Calculated properties

Ag7Sn (Fm-3m), C_i (q = 0) defect, calculated in a cell of 32 atoms | r2SCAN | largest displacement magnitude among host-lattice atoms: 0.352 Å
Sr4SnO6 (R-3c), neutral H interstitial, 44-atom cell | r2SCAN | largest displacement magnitude among host-lattice atoms: 0.259 Å
rhombohedral perovskite KNbO3, O_i (q = 0) defect, calculated in a cell of 35 atoms | r2SCAN | largest displacement magnitude among host-lattice atoms: 0.671 Å
V5B2C (I4/mcm), B_i (q = 0) defect, calculated in a cell of 32 atoms | r2SCAN | largest displacement magnitude among host-lattice atoms: 0.881 Å
Fe6PdNi5 (Cmmm), O_i (q = 0) defect, calculated in a cell of 36 atoms | r2SCAN | largest displacement magnitude among host-lattice atoms: 0.255 Å
YCo2Zn (R3m), Zn_i (q = 0) defect, calculated in a cell of 32 atoms | r2SCAN | largest displacement magnitude among host-lattice atoms: 2.764 Å
La3Pt2Zn4 (C2/m), La_i (q = 0) defect, calculated in a cell of 27 atoms | r2SCAN | largest displacement magnitude among host-lattice atoms: 1.715 Å
Ca5MgGa2 (Fmmm), V_Ga (q = 0) defect, calculated in a cell of 32 atoms | r2SCAN | largest displacement magnitude among host-lattice atoms: 0.182 Å